At the rev-vdW-DF2 level, SnGeSe4 (space group P2/m, no. 10) shows a cell volume (6 atoms) of 146.7 Å³. At the r2SCAN-L level, TeI4 (space group I41/amd) shows a cell volume V (Z = 16) of 3632 Å³. At the r²SCAN level, Y4RuNi3 (space group P4/mmm, no. 123) shows a volume of the unit cell of 153.9 Å³ and a number of formula units Z of 1. According to LDA+U, MgLaPtGe2 (space group I-4m2, no. 119) has a cell volume V (10 atoms) of 191.3 Å³ and a volume per atom of 19.13 Å³. According to r2SCAN+rVV10, Cs4Bi2O5 (space group Cmcm, no. 63) has a unit cell volume (44 atoms) of 1164 Å³ and a volume per atom of 26.46 Å³. According to LDA, CuO (space group P42/mmc, no. 131) has a volume of the unit cell (4 atoms) of 41.99 Å³. According to r²SCAN, GaAs (space group R-3m, no. 166) has a volume of the unit cell (hexagonal axes) of 277.4 Å³, a number of atoms in the cell of 12 and a volume per atom of 23.12 Å³. According to r2SCAN+D3(BJ), Mo4S5Se2Te (space group P3m1) has a cell volume V of 232.0 Å³ and a number of formula units Z of 1. According to GGA-PBEsol, Sc2SbS (space group C2/m, no. 12) has a volume of the unit cell of 163.5 Å³ and a number of atoms in the cell of 8. At the r²SCAN level, SrCaSb (space group I4/mmm, no. 139) shows a unit cell volume (Z = 4) of 415.1 Å³. According to LDA, Ag3Co (space group I4/mmm, no. 139) (remark: not the ground state) has a unit cell volume of 117.1 Å³ and a number of atoms in the cell of 8. At the LDA level, PbTiAs2O8 (space group C2/m, no. 12) shows a unit cell volume (24 atoms) of 322.6 Å³. At the SG4 level, LaHfC (space group Pmmn) shows a conventional cell volume (Z = 2) of 125.7 Å³ and a volume per atom of 20.96 Å³. According to GGA-PBE, CaSn (space group Cmcm) has a cell volume of 246.1 Å³, a number of atoms in the cell of 8 and a volume per atom of 30.76 Å³. According to PET-OMat-S+D3(BJ) (machine-learned potential), CuAgCdSiSe2Te2 (space group C2, no. 5) has a unit cell volume (Z = 2) of 419.8 Å³ and a volume per atom of 26.24 Å³. At the PET-OMat-S+D3(BJ) (machine-learned potential) level, GaAl4Sb5 (space group R3m, no. 160) shows a cell volume (hexagonal axes) of 872.3 Å³ and a number of formula units Z of 3.